Task: estimate the DFT-r2SCAN result for Ca2Pd3ZnSn4 in P-4m2.
Answer: partial DOS of Ca 3d states at EF per eV and Ca atom 0.35, partial DOS of Pd 4d states at EF per eV and Pd atom 0.24, partial DOS of Zn 3d states at EF per eV and Zn atom 0.014, partial DOS of Sn 5s states at EF per eV and Sn atom 0.059 and partial DOS of Sn 5p states at EF per eV and Sn atom 0.53

Q: What does DFT-r2SCAN give for Ti10BBi6 in P-31m?
A: The partial DOS of Ti 3d states at EF per eV and Ti atom is 0.99, the partial DOS of B 2p states at EF per eV and B atom is 0.058, the partial DOS of Bi 6s states at EF per eV and Bi atom is 0.005 and the partial DOS of Bi 6p states at EF per eV and Bi atom is 0.063.

Q: What does r²SCAN+rVV10 give for Au3Bi2Sb2 in C2/m, no. 12?
A: The partial DOS of Au 5d states at EF per eV and Au atom is 0.10, the partial DOS of Bi 6s states at EF per eV and Bi atom is 0.019, the partial DOS of Bi 6p states at EF per eV and Bi atom is 0.54, the partial DOS of Sb 5s states at EF per eV and Sb atom is 0.066 and the partial DOS of Sb 5p states at EF per eV and Sb atom is 0.41.

Q: What does DFT-r2SCAN give for PtZn2 in Immm, no. 71?
A: The partial DOS of Pt 5d states at EF per eV and Pt atom is 0.15 and the partial DOS of Zn 3d states at EF per eV and Zn atom is 0.007.

Task: estimate the DFT-r2SCAN result for Ag4Au8Sb in Pmm2.
Answer: partial DOS of Ag 4d states at EF per eV and Ag atom 0.048, partial DOS of Au 5d states at EF per eV and Au atom 0.074, partial DOS of Sb 5s states at EF per eV and Sb atom 0.076 and partial DOS of Sb 5p states at EF per eV and Sb atom 0.61

Task: estimate the r²SCAN+rVV10 result for Rb2MnU2Se6 in C2/m.
Answer: partial DOS of Mn 3d states at EF per eV and Mn atom 0.010, partial DOS of U 6d states at EF per eV and U atom 0.066, partial DOS of U 5f states at EF per eV and U atom 1.04 and partial DOS of Se 4p states at EF per eV and Se atom 0.050

Q: What does DFT-r2SCAN give for CuIn8 in I4/mmm?
A: The partial DOS of Cu 3d states at EF per eV and Cu atom is 0.077, the partial DOS of In 5s states at EF per eV and In atom is 0.13 and the partial DOS of In 5p states at EF per eV and In atom is 0.28.

Q: What does DFT-r2SCAN give for La2MgIr2 in Immm, no. 71?
A: The partial DOS of La 5d states at EF per eV and La atom is 0.78, the partial DOS of La 4f states at EF per eV and La atom is 0.068 and the partial DOS of Ir 5d states at EF per eV and Ir atom is 0.32.

Q: What does DFT-r2SCAN give for ScAuZn in P-6m2?
A: The partial DOS of Sc 3d states at EF per eV and Sc atom is 0.81, the partial DOS of Au 5d states at EF per eV and Au atom is 0.059 and the partial DOS of Zn 3d states at EF per eV and Zn atom is 0.007.

Task: estimate the DFT-r2SCAN result for U2Mn2C3 in C2/m, no. 12.
Answer: partial DOS of U 6d states at EF per eV and U atom 0.22, partial DOS of U 5f states at EF per eV and U atom 1.41, partial DOS of Mn 3d states at EF per eV and Mn atom 0.52 and partial DOS of C 2p states at EF per eV and C atom 0.067

Task: estimate the DFT-r2SCAN result for trimanganese dinitride in R-3c, no. 167.
Answer: partial DOS of Mn 3d states at EF per eV and Mn atom 0.30 and partial DOS of N 2p states at EF per eV and N atom 0.15

Task: estimate the DFT-r2SCAN result for CaNi4Si2 in I4/mcm, no. 140.
Answer: partial DOS of Ca 3d states at EF per eV and Ca atom 0.21, partial DOS of Ni 3d states at EF per eV and Ni atom 0.46 and partial DOS of Si 3p states at EF per eV and Si atom 0.31